crystal & symmetry & method & result \\
\hline
monoclinic HfO2(10-1)/monoclinic TiS3(001) heterointerface & - & r2SCAN+rVV10 with HSE06 band edges & valence band offset E_v(film) − E_v(substrate) -0.800 eV; conduction band offset E_c(film) − E_c(substrate) 3.78 eV \\
Nb8WTa & P-1 & r2SCAN & DOS near E_F (about ±0.4 eV) 1.210 states/eV per atom; Voigt–Reuss–Hill shear modulus 37.34 GPa; Young's modulus E in the Hill approximation 105.1 GPa; highest Γ-point phonon frequency of the simulation cell 207.9 cm⁻¹; ΔH_mix relative to WNb4 (C2/m) and TaNb4 (C2/m) -6.682 meV atom⁻¹; Poisson's ratio (Hill) 0.407 \\
Pb3S2Cl2 & C2/m & r2SCAN+rVV10 & mean atoms-in-molecules (AIM) charge on Pb 1.14 e; mean atoms-in-molecules (AIM) charge on S -1.00 e; mean atoms-in-molecules (AIM) charge on Cl -0.71 e \\
Ga2AsP(110) covered by NbIr3 & - & r2SCAN & energy per unit interface area 0.92 J/m^2 \\